First-principles data

At the r2SCAN meta-GGA level, AlSrSbTe4 in Pnma, no. 62 shows a unit-cell volume (Z = 4) of 1057 Å³ and a volume per atom of 37.76 Å³. According to r²SCAN+SOC, Cu2In intermetallic in Cmcm, no. 63 has a unit-cell volume (Z = 4) of 179.5 Å³. At the r2SCAN meta-GGA level, BaSbO3 in R-3, no. 148 shows a unit-cell volume (hexagonal axes) of 457.8 Å³, a number of formula units Z of 6 and a volume per atom of 15.26 Å³. According to GGA-PBE, the strontium platinum antimonide SrPtSb in P-6m2, no. 187 has a unit-cell volume (3 atoms) of 83.08 Å³ and a volume per atom of 27.69 Å³.